Simulation summary

PBEsol predicts that Pb6S2SeTe3 (C2/m) has an elastic-constant Debye temperature T$_D$ of 199.4 K.
r2SCAN+rVV10 gives intermetallic Ba$_4$PdAu (C2/c) a formation energy from the elements of -0.45 eV/atom.
r²SCAN predicts that Mg2GaPN4 (Pmn21) has a single-crystal elastic constant C44 of 103 GPa, a single-crystal elastic constant C55 of 82.3 GPa and a single-crystal elastic constant C66 of 55.0 GPa.
r2SCAN+rVV10 with HSE06 band edges gives Fd-3m ZrMo2(100) on Amm2 BaTiO3(010) (remark: this method failed a lab check: a barrier's change between two metals on one substrate) an E$_c$ − E$_F$ at the interface of 0.137 eV and an E$_F$ − E$_v$ at the interface of 3.38 eV.
r²SCAN gives intermetallic Nb$_3$Ni$_6$Al$_2$ (Im$\bar{3}$m) an electric field gradient (EFG) V$_{zz}$ at niobium nuclei of -2.30 ×10²¹ V/m², an electric field gradient asymmetry η at the niobium nucleus of 0.00, a modulus of the niobium nuclear quadrupole coupling e²Qq/h of 17.8 MHz, a frequency of the uppermost Nb NQR line of 2.96 MHz, an electric field gradient (EFG) V$_{zz}$ at nickel nuclei of 1.91 ×10²¹ V/m² and an electric field gradient asymmetry η at the nickel nucleus of 0.36.
r²SCAN predicts that intermetallic Ta$_2$Nb$_3$Mo$_2$ (C2/m) has a B$_0$ of 207 GPa.
r2SCAN with HSE06 band edges gives interstitial S in Mg3HgS4 (P-43m) (remark: further charges may be stable) a zero-phonon energy for electron capture at a centre of charge +2 of 2.17 eV, a relaxation energy E$_{rel}$ (electron capture, initial charge +2) of 1.62 eV, a mean energy of the phonons coupled to electron capture by a center of charge +2 of 26 meV, a Huang–Rhys factor (lower bound) for electron capture in the +2 charge state of 61.3 and a classical energy barrier to non-radiative electron capture by the defect in charge state +2 of 0.05 eV.
r²SCAN predicts that the (11$\bar{2}$) surface plane of Ba$_3$Zn$_2$P$_4$ (barium zinc phosphide) (C2/m) has a workfunction of 3.45 eV.
r²SCAN predicts that 193Ir Mössbauer spectroscopy of intermetallic TiNb$_{14}$Ir (Cmmm) has an isomer shift (IS) at the Ir site relative to Ir metal of 1.56 mm/s.
r²SCAN predicts that Ac$_3$AlVS$_7$ (actinium aluminum vanadium sulfide) (P6$_3$) has an electric field gradient (EFG) V$_{zz}$ at vanadium nuclei of -0.39 ×10²¹ V/m², an electric field gradient asymmetry η at the vanadium nucleus of 0.00, a modulus of the vanadium nuclear quadrupole coupling e²Qq/h of 0.492 MHz and a frequency of the uppermost V NQR line of 0.105 MHz.
rMS-RPBEl predicts that intermetallic SrAgBi (P$\bar{6}$m2) (remark: doubtful: it includes the strain energy of another functional's geometry) has a formation energy from the elements of -0.60 eV/atom.
r2SCAN+rVV10 gives La4N2SeS2 (C2/m) an electric field gradient (EFG) V$_{zz}$ at nitrogen nuclei of -1.06 ×10²¹ V/m², an electric field gradient asymmetry η at the nitrogen nucleus of 0.68, a modulus of the nitrogen nuclear quadrupole coupling e²Qq/h of 0.525 MHz, a frequency of the uppermost N NQR line of 0.483 MHz, an electric field gradient (EFG) V$_{zz}$ at selenium nuclei of 3.03 ×10²¹ V/m² and an electric field gradient asymmetry η at the selenium nucleus of 0.80.
r²SCAN predicts that the (012) surface plane of GdYO$_3$ (gadolinium yttrium oxide) (Pnma) (YO-terminated, with O beneath) has a local magnetic moment of the topmost Gd atoms of 6.76 Bohr magnetons.
r²SCAN gives ZrMnPd6 (P4/mmm) (remark: metallic, and in good metals electrons carry most of the heat) a B/G of 2.66, a longitudinal elastic wave velocity (v$_l$) of 4.91 km s⁻¹, a transverse speed of sound of 2.46 km s⁻¹, a mean sound speed of 2.76 km s⁻¹, a T$_{Debye}$ of 330 K and a minimum lattice thermal conductivity of 0.88 W/m·K.
HISS predicts that PbZn3Se2Te2 (Cm) has an orientationally averaged effective hole mass (harmonic average) of 0.584 m_0.
r²SCAN predicts that intermetallic MgZr$_3$Ni$_8$ (R3m) has a CIE 1976 lightness of 82, a CIE 1976 a* coordinate of 1, a CIELAB b* (+ yellow, − blue) of 4 and a CIELAB chroma of 4.